DFT results

crystal  space group  system  theory  remark  result  observed
Hf1 N2 Sc1  Pmmn  -  DFT (r2SCAN)  -  mean atomic volume 11 Å3/atom  -
Ba3 O9 Te2  P6_3/mmc  Tb_Ba, site 2c at 1/3 2/3 0.25, in the growth that favours it most  r²SCAN with HSE06 band edges  -  formation energy with the Fermi level at midgap 1.59 eV  -
C1 Rh3 Sm1  Pm-3m  -  DFT (r2SCAN)  -  volume-normalized absorption cross section of a small nanosphere in water (400–700 nm) 10 μm²/μm³; volume-normalized absorption cross section of a small nanosphere in water (700–1350 nm) 3.6 μm²/μm³  -
Ba4 Se3 Te1  Pmmm  -  hybrid DFT (HSE06)  -  calculated minimum direct band gap 2.614 eV  -
I1 O6 Sc2  P4_2/mnm  -  DFT (r2SCAN)  -  interband contribution to ε2 at 0.5 eV 1.2; interband contribution to ε2 at 0.75 eV 0.00; interband contribution to ε2 at 1 eV 0.00; interband contribution to ε2 at 1.25 eV 0.00; interband contribution to ε2 at 1.5 eV 0.00; interband contribution to ε2 at 2 eV 0.02  -
Co6Al5Si  Cmmm  -  DFT (r2SCAN)  -  maximum atomic magnetic moment μ_max 0.68 Bohr magnetons; volume magnetization μ0M 0.00 T; magnitude of the spin polarization at the Fermi level 0.00 %; ferromagnetic stabilization energy relative to the lowest competing magnetic order -23 meV per magnetic atom  -
Al2 Li2 Se1 Te3  C2  -  hybrid DFT (HSE06)  -  calculated band gap 3.2 eV  -
CrVO4-type ferric vanadate  -  at 300 K  r²SCAN+U  -  cubic anharmonic force as a percentage of the harmonic force at classical thermal displacements 15; % of heat-carrying phonon scattering from 4ph processes 5; percentage contribution of tunneling to thermal conductivity 3  -
Fe13 Ni3  Amm2  -  DFT (r2SCAN)  -  average Bader volume per Fe atom 11.5 Å³; average Bader volume per Ni atom 12.2 Å³  -
Ba(OH)Cl·4H2O  P-1  -  r²SCAN+SOC  -  spin-orbit-induced spin splitting in the valence band 0.00 meV; valence-band spin-splitting strength αv 0.00 eV Å; SOC-induced conduction-band spin splitting 0.00 meV; conduction-band spin-splitting coefficient α 0.00 eV Å  -
Mg1 Np1 Rb1 Te3  Cmcm  -  r²SCAN+rVV10  -  ΔEf -1.3 eV per atom  -
Co2 Sb2 Ta1 V1  P-4m2  -  MACE-MPA-0 (machine-learned potential)  -  lowest ω_opt(Γ) (< 0 if imaginary) 96.52 cm-1  -
cubic CdF2(111)/α-Bi2Ti4O11(20-1) junction  -  -  r²SCAN+rVV10  -  W_sep 0.550 J/m^2; minimum atom–atom distance between film and substrate 2.16 Å; interfacial dipole shift 0.216 eV  -
Ge4 Ir1 La2 Rh3  P-4m2  -  DFT (r2SCAN)  -  lightness (L*) 72; a* 5; CIELAB b* -2; colour coordinate C* (CIELAB) 5  -
O6 Os1 Rh1 Yb2  C2/m  -  hybrid DFT (HSE06)  -  calculated band gap 0.5 eV  -
trigonal Er2O2Se(01-11)/cubic LiBr(100) heterointerface  -  -  r²SCAN+rVV10 with HSE06 band edges  4f levels left out  valence band step from LiBr to Er2O2Se 1.62 eV; conduction band step from LiBr to Er2O2Se -1.54 eV  -
γ-Bi2MoO6  -  -  r²SCAN+U  -  calculated min. direct gap 2.49 eV  -
C1 N1  Pnnm  at 300 K  DFT (r2SCAN)  -  median velocity of phonons carrying heat along the best-conducting direction 8.3 km s⁻¹; median relaxation time τ of the heat carriers in the direction of maximum thermal conductivity 29 ps  -
Mg1 Ru5 Y6(001) slab  Immm  21.6 Å film  r²SCAN+SOC  -  N(E) within ~0.2 eV of EF 0.709 states/eV per atom  -
2H-lanthanum dibromide  P6_3/mmc  -  r²SCAN+rVV10  -  electron effective mass in the ab plane 2.1 m_0  -
tetragonal gadolinium niobate(112) slab  -  terminated by O over 2 O  DFT (r2SCAN)  -  surface energy σ 1.1 J/m^2  -
H3 Li1 Se2  C2/m  -  hybrid DFT (HSE06)  -  calculated band gap 4.2 eV  -
Co1 La8 Ni2  C2/m  -  DFT (r2SCAN)  metallic, and in good metals electrons carry most of the heat  ratio of bulk modulus to shear modulus 2.09; longitudinal wave speed cL 2.60 km s⁻¹; sound velocity vT (shear mode) 1.41 km s⁻¹; average sound velocity 1.57 km s⁻¹; Debye temp. 149 K; glass limit of κ_lat 0.31 W/m-K  -
Br1 I5 Mn2  Pm  -  r²SCAN+U+rVV10  -  closest Mn–Br contact distance 2.60 Å; closest Mn–I contact distance 2.85 Å  -
Nb3 Zn8 Zr1  P3m1  -  DFT (r2SCAN)  -  Zr 4d orbital occupancy per atom 3.6; band center ε_4d − EF of occupied Zr states -1.67 eV; Nb 4d orbital occupancy per atom 4.8; band center ε_4d − EF of occupied Nb states -1.44 eV; Zn 3d orbital occupancy per atom 9.9; band center ε_3d − EF of occupied Zn states -7.32 eV  -
zirconium dioxide  C2/m  -  DFT (r2SCAN)  -  K0 171 GPa  ZrO2 (ZrO2 type, 7-coordinated, P21/c): bulk modulus = 210 GPa
Ag1 Hf1 Rb1 Te3  P2_1/m  -  hybrid DFT (HSE06)  -  calculated band gap 0.7 eV  -
A15 tungsten  -  -  mBEEF  -  N(E) within ~0.2 eV of EF 0.294 states/eV per atom  -
Au1 Rh1 S2  C2/c  -  r²SCAN shifted to the HSE06 gap  -  long-wavelength refractive index 3.70; high-frequency dielectric constant ε∞ 13.7; refractive index at 589 nm 4.60; birefringence Δn at long wavelengths 0.366; birefringence at a wavelength of 589 nm 0.945; threshold energy for direct absorption of 1 per micrometer 1.23 eV  -
La1 Sn1 V1  P4/nmm  -  DFT (r2SCAN)  -  bulk resistivity times mean free path along the axis where the product is largest 110 ×10⁻¹⁶ Ω m²  -
CuGa2Cl8  P21/c  -  hybrid DFT (HSE06)  -  calculated min. direct gap 3.04 eV  -
Mn1 Se2 Zn1  P3m1  -  DFT (r2SCAN)  -  Vzz(Zn) 0.092 ×10²¹ V/m²; (Vxx − Vyy)/Vzz at the Zn site 0.52; Zn quadrupolar coupling constant CQ (absolute value) 0.272 MHz; highest-frequency Zn NQR line 0.078 MHz; Vzz(Mn) -0.31 ×10²¹ V/m²; (Vxx − Vyy)/Vzz at the Mn site 0.69  -